Computed values

Calculations on Ag1 Gd1 O2 in P6$_3$/mmc, no. 194 with r2SCAN yield a cell volume V of 137.7 Å³ and a number of formula units Z of 2.

Calculations on Br3 Cs1 Li2 in Cmc2$_1$, no. 36 with r²SCAN+rVV10 yield a unit cell volume of 718.6 Å³ and a number of atoms in the cell of 24.